DFT results

We ran hybrid DFT (HSE06) on a substitutional N impurity at the O site next to a substitutional Zr impurity at the Ga site in β-Ga2O3 (remark: N_O–Zr_Ga(+5) may not be converged; the host may rearrange around N_O–Zr_Ga(+5)) and found that its binding energy (positive if they attract) (Fermi level at the host's own trapped hole's level) is -2.37 eV.
When N on O's site next to a vacancy of O in cubic Y2O3 (Ia-3) is calculated with hybrid DFT (HSE06) (remark: N_O–v_O(+6) has rearranged away from the named sites; N_O–v_O(+6) may not be converged), the binding energy (positive if they attract) (N_O(+4) + v_O(+2) → N_O–v_O(+6)) is -2.26 eV.